First-principles data

[r²SCAN] Sc₃AlO₆ [Ia-3, no. 206]: unit cell volume = 885.6 Å³, number of formula units Z = 8
[GGA-PBEsol] TiSiO₄ [I4₁md, no. 109]: unit cell volume = 218.3 Å³, number of formula units Z = 4
[WC] In₆As₅Sb [Cm, no. 8]: unit cell volume = 710.0 Å³, number of formula units Z = 2
[PET-OMat-S (machine-learned potential)] Al3AsSb2 [I-4m2]: unit cell volume = 334.6 Å³, number of formula units Z = 2